{"formula": "Al3Pt2Ge", "sg": "Pnma, orthorhombic", "xc": "r2SCAN", "magnetic moment [μB/formula unit]": 0.00}
{"formula": "NaLiW2N2F8", "sg": "P1", "xc": "r2SCAN", "magnetic moment [μB/formula unit]": 0.00}
{"formula": "VPbLa3O8", "sg": "Cmcm, orthorhombic", "xc": "r2SCAN", "magnetic moment [μB/formula unit]": 0.00}
{"formula": "Al7Pt2Rh4", "sg": "R-3m, rhombohedral", "xc": "r2SCAN", "magnetic moment [μB/formula unit]": 0.00}
{"formula": "W2Ta2EuC5", "sg": "R-3m, rhombohedral", "xc": "r2SCAN", "magnetic moment [μB/formula unit]": 6.5}
{"formula": "Y6NiPd", "sg": "Pmc21", "xc": "r2SCAN", "magnetic moment [μB/formula unit]": 1.48}
{"formula": "ThCr2Si2-type KNi2Se2", "sg": "I4/mmm", "xc": "PBE", "magnetic moment [μB/formula unit]": 0.00}
{"formula": "RuHfSr2O6", "sg": "I4/m, tetragonal", "xc": "WC", "magnetic moment [μB/formula unit]": 1.96}
{"formula": "Al9Ba5", "sg": "R-3m, rhombohedral", "xc": "r2SCAN", "magnetic moment [μB/formula unit]": 0.00}
{"formula": "Fe2NaOF5", "sg": "Pmc2_1, orthorhombic", "xc": "r2SCAN+U", "magnetic moment [μB/formula unit]": 0.00}
{"formula": "CrSeCl", "sg": "P3m1, trigonal", "xc": "r2SCAN+rVV10", "magnetic moment [μB/formula unit]": 3.0}
{"formula": "Cu6Ba2P3", "sg": "P-62m, hexagonal", "xc": "r2SCAN+rVV10", "magnetic moment [μB/formula unit]": 0.00}
{"formula": "MgZrN2", "sg": "I41/amd", "xc": "r2SCAN+rVV10", "magnetic moment [μB/formula unit]": 0.00}
{"formula": "GaFeMnO4", "sg": "Imma, orthorhombic", "xc": "r2SCAN+U", "magnetic moment [μB/formula unit]": 0.00}
{"formula": "Nb2PI2", "sg": "P-3m1", "xc": "PBE", "magnetic moment [μB/formula unit]": 0.00}
{"formula": "FeCdCaF6", "sg": "P4_2nm, tetragonal", "xc": "r2SCAN+U", "magnetic moment [μB/formula unit]": 4.00}
{"formula": "Ni4PtFe3", "sg": "C2/m, monoclinic", "xc": "LDA+SOC", "remark": "another spin order may be lower", "magnetic moment [μB/formula unit]": 10.57}
{"formula": "UGeS", "sg": "P4/nmm, tetragonal", "xc": "r2SCAN", "magnetic moment [μB/formula unit]": 0.00}
{"formula": "Ru4ScBa6CsO18", "sg": "P-3m1, trigonal", "xc": "r2SCAN+rVV10", "magnetic moment [μB/formula unit]": 0.00}
{"formula": "BeSiF6", "sg": "Fm-3m", "xc": "r2SCAN", "magnetic moment [μB/formula unit]": 0.00}
{"formula": "TiBiF6", "sg": "R-3, rhombohedral", "xc": "PBEsol", "remark": "another spin order may be lower", "magnetic moment [μB/formula unit]": 1.00}
{"formula": "Ta2VC2", "sg": "Cmcm", "xc": "r2SCAN", "magnetic moment [μB/formula unit]": 0.00}
{"formula": "CoPt3Ni2", "sg": "C2/m", "xc": "rev-vdW-DF2", "remark": "another spin order may be lower", "magnetic moment [μB/formula unit]": 4.22}
{"formula": "K2ThO3", "sg": "C2/m", "xc": "PBE", "magnetic moment [μB/formula unit]": 0.00}